Calculated properties

In3Ga5P5As3 (Pmm2) was studied in DFT (PBEsol) (remark: doubtful), where its refractive index n (λ = 193 nm) equals 1.058. BeMg3TeS3 (Amm2) was studied in DFT (PBEsol), where its refractive index n (λ = 193 nm) equals 2.366, its 193 nm extinction coefficient equals 2.079 and its long-wavelength refractive index n_∞ averaged over polarisation directions equals 2.223.